Task: estimate the PET-MAD-S 1.6 (machine-learned potential) result for Bi2PdBa (Cmcm).
Answer: unit cell volume 497.9 Å³, number of formula units Z 4 and volume per atom 31.12 Å³

Task: estimate the OFR2 result for full-Heusler AlFe2Nb.
Answer: unit cell volume 200.3 Å³, number of formula units Z 4 and volume per atom 12.52 Å³

Task: estimate the r2SCAN result for Pt2Ge (P6_3/mmc).
Answer: unit cell volume 94.25 Å³ and number of atoms in the cell 6

Task: estimate the r2SCAN result for USc3K4S8 (R-3m).
Answer: unit cell volume (hexagonal axes) 1156 Å³, number of atoms in the cell 48 and volume per atom 24.09 Å³

Task: estimate the PET-OMAD-S (machine-learned potential) result for Ga4Rh5Mo (P4/mmm).
Answer: unit cell volume (10 atoms) 135.5 Å³

Task: estimate the SCAN result for AgNb (P4/nmm).
Answer: unit cell volume 71.45 Å³ and number of formula units Z 2

Task: estimate the PBEsol result for ordered Mg0.5Cd0.5SnP2 (I-4).
Answer: unit cell volume 398.8 Å³, number of atoms in the cell 16 and volume per atom 24.93 Å³

Task: estimate the r2SCAN result for CuPd3Ni4 (P4/mmm).
Answer: unit cell volume (Z = 1) 99.36 Å³

Q: What does r2SCAN give for SnMn (P6/mmm)?
A: The unit cell volume (6 atoms) is 113.8 Å³.

Task: estimate the MACE-MPA-0 (machine-learned potential) result for Ga2In2YN5 (Immm).
Answer: unit cell volume (20 atoms) 241.2 Å³

Q: What does PBE give for NiNa2Cl4 (Pbam)?
A: The unit cell volume (Z = 2) is 305.0 Å³.

Q: What does PBEsol give for ZnMg2O3 (C2/c)?
A: The unit cell volume (Z = 4) is 227.3 Å³ and the volume per atom is 9.471 Å³.

Task: estimate the r2SCAN result for Al2Pd3 (I4/mmm).
Answer: unit cell volume 143.0 Å³ and number of formula units Z 2

Task: estimate the PET-OMat-S (machine-learned potential) result for Fe3Ge (Pm-3m).
Answer: unit cell volume 47.97 Å³ and number of formula units Z 1

Task: estimate the r²SCAN+rVV10 result for Bi3Ca4 (I-43d).
Answer: unit cell volume (28 atoms) 882.8 Å³ and volume per atom 31.53 Å³

Task: estimate the r²SCAN+rVV10 result for Sr6Si2ON (Fm-3m).
Answer: unit cell volume 1038 Å³ and number of formula units Z 4

Q: What does MACE-MPA-0 (machine-learned potential) give for Ge2ZrSnO6 (P4/mmm)?
A: The unit cell volume (Z = 1) is 137.9 Å³ and the volume per atom is 13.79 Å³.

Task: estimate the r2SCAN result for ordered Ba0.5Sr0.5Hf0.75Zr0.25O3 (P-1).
Answer: unit cell volume (20 atoms) 282.8 Å³

Task: estimate the r2SCAN result for MgZnTeSe (R3m).
Answer: unit cell volume (hexagonal axes) 331.7 Å³ and number of atoms in the cell 12

Task: estimate the SOGGA result for PdPt (P-6m2).
Answer: unit cell volume (2 atoms) 29.27 Å³

Task: estimate the r²SCAN+rVV10 result for SrAg2MgCl6 (R3).
Answer: unit cell volume (hexagonal axes, 30 atoms) 735.3 Å³ and volume per atom 24.51 Å³

Task: estimate the r²SCAN+D4 result for GaBNAs (P-6m2).
Answer: unit cell volume 70.07 Å³, number of formula units Z 1 and volume per atom 17.52 Å³

Task: estimate the MACE-MPA-0 (machine-learned potential) result for YAuSSe (Cmm2).
Answer: unit cell volume 368.9 Å³, number of atoms in the cell 16 and volume per atom 23.06 Å³

Task: estimate the r2SCAN result for NiCoAs2 (P-3m1).
Answer: unit cell volume (4 atoms) 55.04 Å³

Q: What does r²SCAN-L give for BaGeAs (P-6m2)?
A: The unit cell volume is 87.39 Å³ and the number of formula units Z is 1.

Task: estimate the PBEsol result for Ni2UGe2 (I4/mmm).
Answer: unit cell volume 153.9 Å³, number of formula units Z 2 and volume per atom 15.39 Å³

Task: estimate the rev-vdW-DF2 result for InRbTe (Pnma).
Answer: unit cell volume (Z = 4) 473.2 Å³

Q: What does HSEsol give for Hf2N2Te (Immm)?
A: The unit cell volume (Z = 2) is 187.2 Å³.

Task: estimate the r2SCAN result for RhTi3 (Cmcm).
Answer: unit cell volume 249.7 Å³, number of formula units Z 4 and volume per atom 15.61 Å³

Task: estimate the HISS result for Sr4In2Hg6Sn3Ge5 (Fmm2).
Answer: unit cell volume 2097 Å³, number of formula units Z 4 and volume per atom 26.21 Å³

Task: estimate the revPBE+D3 result for CaC2-type LuC2.
Answer: unit cell volume (6 atoms) 74.76 Å³

Task: estimate the r²SCAN+D3(BJ) result for CBrF3 (Cmc21).
Answer: unit cell volume 337.9 Å³, number of atoms in the cell 20 and volume per atom 16.89 Å³